Calculated properties

| compound | symmetry | functional | result |
|---|---|---|---|
| monoclinic RbYGeS4 | P2_1/m | r2SCAN+rVV10 | electrons per atom (filled shells, Rb 4p) 6.0; band centre from the valence band top (filled shells, Rb 4p) -10.18 eV; electrons per atom (filled shells, Y 4d) 1.7; electrons per atom (filled shells, Ge 4s) 1.1; band centre from the valence band top (filled shells, Ge 4s) -10.06 eV; electrons per atom (filled shells, Ge 4p) 2.2 |
| tetragonal AgAlSnSe4(110) slab | I-4 | r2SCAN+rVV10 | surface energy 0.68 J/m² |
| FePS | Pmn21 | r2SCAN | rms displacement at 298 K (S, a) 0.061 Å; rms displacement at 298 K (S, b) 0.055 Å; rms displacement at 298 K (S, c) 0.056 Å |
| rhombohedral Sc5N4 | R-3m | r2SCAN | interband ε2 (3 eV) 2.9; interband ε2 (5 eV) 6.4 |
| tetragonal Y4Mg3Ir | P4/mmm | r2SCAN | shear modulus 25.3 GPa; Young's modulus 65.6 GPa; Poisson ratio 0.30; density 5.05 g/cm³; hydrostatic bulk modulus 51.4 GPa; universal anisotropy index 2.3 |
| monoclinic Na5GaGe2 | P2_1/m | r2SCAN | mean Bader basin volume (Na) 12.0 Å³; mean Bader basin volume (Ga) 37.2 Å³; mean Bader basin volume (Ge) 56.5 Å³ |
| GeSe/WSi2N4 vdW heterojunction | - | r2SCAN+rVV10 | binding energy 19.1 meV/Å²; spacing 3.32 Å; interface dipole 0.209 eV |
| orthorhombic MgB2C2 | Pnnm | r2SCAN | elastic constant (C11) 455 GPa; elastic constant (C12) 26.2 GPa; elastic constant (C13) 64.4 GPa; elastic constant (C22) 175 GPa; elastic constant (C23) 22.9 GPa; elastic constant (C33) 687 GPa |
| tetragonal La2PdPt4Si3 | P-4m2 | r2SCAN | colour CIELAB (L*) 75; colour CIELAB (a*) -1; colour CIELAB (b*) 4; colour CIELAB (C*) 4 |
| orthorhombic Sc6AuAl5 | Cmmm | r2SCAN | plasma frequency 2.84 eV; rms Fermi velocity 3.44 ×10⁵ m/s; resistivity times mean free path 22.0 ×10⁻¹⁶ Ω m²; lowest plasma frequency 2.24 eV; highest plasma frequency 3.28 eV; resistivity times mean free path along best axis 16.5 ×10⁻¹⁶ Ω m² |
| Ca2HfPt7As3 | I-4m2 | r2SCAN | quadrupole coupling size (Hf) 209 MHz; highest NQR line (Hf) 44.8 MHz |
| orthorhombic ZnBeTe2 | Pmn2_1 | DD-r2SCANH with spin-orbit coupling | computed band gap 2.72 eV |